First-principles data

1. GaInSeTe (#160): r²SCAN shear modulus 12 GPa, Young's modulus 30 GPa
2. Be$_3$Co$_9$Fe$_4$ (#123): revTPSS density 8.04 g/cm³, states at Fermi level 0.40 per eV per atom
3. Sr2AlNbO6 (Fm-3m), at 300 K: r²SCAN frequency below which heat is carried (50%) 139 cm-1, frequency below which heat is carried (90%) 377 cm-1
4. HfNiO$_6$Te (#163): r2SCAN+U bulk modulus 142 GPa